formula; space group; system; method; remark; result
Sr₂MgAu₄Ge₃; C222, #21; In_{Ge} (4-fold site), 1/9 substitution; hybrid DFT (HSE06); -; electronic DOS in a window of about ±0.4 eV centered on the Fermi energy 0.370 states/eV per atom
LaV₃O₆; P2₁/c, #14; -; r2SCAN+U; -; "crystallographic density Dx 5.56 g/cm³; decomposition energy ΔEd (compound minus competing phases) 28 meV atom⁻¹"
film of LaAlO₃(100) (Pm3̄m) on BiVO₄(010) (C2/c); -; -; r2SCAN+rVV10; -; "interface separation energy 1.66 J/m^2; minimum atom–atom distance between film and substrate 2.10 Å; dipole-induced potential shift at the interface -1.42 eV"
NiPtBi; P3̄m1, #164; -; r2SCAN+SOC; -; μ₀M_spin 0.07 T
Ag₂TiF₇; C2/c, #15; -; DFT (r2SCAN); -; "11 component of the elastic stiffness tensor in Voigt notation 161 GPa; 12 component of the elastic stiffness tensor in Voigt notation 63.8 GPa; 13 component of the elastic stiffness tensor in Voigt notation 22.8 GPa; 22 component of the elastic stiffness tensor in Voigt notation 104 GPa; 23 component of the elastic stiffness tensor in Voigt notation 22.1 GPa; 33 component of the elastic stiffness tensor in Voigt notation 55.0 GPa"
SnF₃(111) (Fm3̄m) on Mg₂Si(111) (Fm3̄m); -; -; r2SCAN+rVV10 with HSE06 band edges; -; "band offset VBM(film) − VBM(substrate) -3.43 eV; band offset CBM(film) − CBM(substrate) 0.00 eV"
Cs₂EuI₂Cl₂; I4/mmm, #139; -; r2SCAN+rVV10; -; spontaneous magnetization 0.27 T
ScSnTe₃; P2₁/m, #11; -; r2SCAN+rVV10; -; "absorption cross section per unit volume of a small sphere in water from 400 to 700 nm 9.0 μm²/μm³; absorption cross section per unit volume of a small sphere in water from 700 to 1350 nm 4.2 μm²/μm³"
Ta₂CoRhSn₂; Pm, #6; -; hybrid DFT (HSE06); -; calculated bandgap 1.26 eV
Ta₂CuP; P2₁/m, #11; -; DFT (r2SCAN); -; DOS(EF) 0.26 per eV per atom
Mn₂Bi₃; R3̄c, #167; -; DFT (r2SCAN); -; "Mn-3d N(EF) per eV per Mn atom 0.40; Bi-6s N(EF) per eV per Bi atom 0.019; Bi-6p N(EF) per eV per Bi atom 0.54"
Ca₂Ni₄CuGe₃; P4̄m2, #115; -; DFT (r2SCAN); -; "minimum nickel–germanium bond distance d_min 2.35 Å; minimum nickel–copper bond distance d_min 2.38 Å; minimum calcium–nickel bond distance d_min 3.07 Å"
Ca2AgRh3O8; R3m; -; hybrid DFT (HSE06); -; calculated bandgap 0.84 eV
Nb₆Si₅; Ibam, #72; -; DFT (r2SCAN); -; ρλ product along the least favorable axis 33.0 ×10⁻¹⁶ Ω m²
Li5TaO5; C2/c; -; DFT (r2SCAN); -; V/N 10.3 Å³/atom
Ba4Cu3SnO9; Pm-3n; at 300 K; DFT (r2SCAN); -; "phonon frequency below which 50% of the heat is carried 58 cm⁻¹; phonon frequency below which 90% of the heat is carried 178 cm⁻¹"
BiAs3Se6; P21/m; -0.75% biaxial strain in the (001) plane; hybrid DFT (HSE06); -; "lattice parameter a 11.65 Å; length of lattice vector b 3.801 Å; c 12.70 Å; crystallographic density Dx 5.588 g/cm³; mean nearest-neighbor separation 2.510 Å; minimum first-shell distance around Bi 2.745 Å"
Zn3As2O6; P21/c; at 600 K; DFT (r2SCAN); -; "cubic anharmonic force as a percentage of the harmonic force at classical thermal displacements 25; percent of heat-carrying phonon scattering due to four-phonon processes 40; percent of lattice heat conduction due to interband phonon tunneling 47"
AgAl₃As₂Se₂; P4̄m2, #115; holes; r2SCAN+SOC; -; "highest power factor normalised by the relaxation time at 300 K 16 ×10¹⁰ W/(m K² s); highest power factor normalised by the relaxation time at 600 K 36 ×10¹⁰ W/(m K² s); highest power factor normalised by the relaxation time at 900 K 47 ×10¹⁰ W/(m K² s)"
Mn(NH2)2F2; C2/m; -; r2SCAN+rVV10; -; calculated minimum vertical gap between the valence and conduction bands 2.04 eV
Cd4Al6O12S; I-43m; at 600 K; DFT (r2SCAN); -; median vg of heat-carrying phonons 2.5 km/s
LaTiGe; P4/nmm, #129; -; DFT (r2SCAN); -; V/N 23.9 Å³/atom
Zr₂V₃Fe; R3̄m, #166; -; DFT (r2SCAN); -; "real part of the dielectric function at 633 nm -5.9; Im(ε) at 633 nm 32"
K₂NaRhH₆; P3̄m1, #164; -; DFT (r2SCAN); -; "⟨V_Bader⟩(K) 22.5 Å³; ⟨V_Bader⟩(Na) 11.0 Å³; ⟨V_Bader⟩(Rh) 18.0 Å³; ⟨V_Bader⟩(H) 12.7 Å³"
Mn₃VI₈; R3̄m, #166; -; hybrid DFT (HSE06); -; "size of the largest magnetic moment inside any manganese atomic sphere 4.63 Bohr magnetons; size of the largest magnetic moment inside any vanadium atomic sphere 2.71 Bohr magnetons"
TlIn₂AlF₆; P1̄, #2; -; DFT (r2SCAN); -; "In 5p orbital occupancy per atom 0.6; occupied In 5p band centre relative to the VBM -4.17 eV; Al 3p orbital occupancy per atom 0.5; occupied Al 3p band centre relative to the VBM -5.83 eV; F 2p orbital occupancy per atom 5.6; occupied F 2p band centre relative to the VBM -4.65 eV"
HfZr₃Zn₂; P4mm, #99; with the lattice vectors of HfZr₃Cu₂; hybrid DFT (HSE06); -; lowest zone-centre optic mode frequency (negative when imaginary) 86.31 cm⁻¹
Ba₄In₂Te₂S₅; P4/mbm, #127; T = 300 K; r2SCAN+rVV10; -; "cubic anharmonic force as a percentage of the harmonic force at classical thermal displacements 20; percent of heat-carrying phonon scattering due to four-phonon processes 7; percent of lattice heat conduction due to interband phonon tunneling 9"
NaMo₂(PO₄)₃; C2, #5; -; r2SCAN+U; -; "principal component of the electric field gradient at the sodium site -0.89 ×10²¹ V/m²; (Vxx − Vyy)/Vzz at the Na site 0.15; Na quadrupolar coupling constant CQ (absolute value) 2.23 MHz; highest ν_NQR(Na) 1.12 MHz"
YIn₂Bi; P4/mmm, #123; -; r2SCAN+rVV10; -; "principal component of the electric field gradient at the yttrium site -0.45 ×10²¹ V/m²; (Vxx − Vyy)/Vzz at the Y site 0.00; principal component of the electric field gradient at the indium site 11.1 ×10²¹ V/m²; (Vxx − Vyy)/Vzz at the In site 0.97; In quadrupolar coupling constant CQ (absolute value) 206 MHz; highest ν_NQR(In) 31.6 MHz"
AlThSbO₆; P312, #149; -; hybrid DFT (HSE06); -; net spin moment 0.00 μ_B/atom
a-Ta–Zn–Si–O (18.2 at.% Ta, 10.1 at.% Zn, 5.4 at.% Si and 66.3 at.% O); -; -; DFT (r2SCAN); a learned potential made the glass; low-frequency dielectric constant 14.040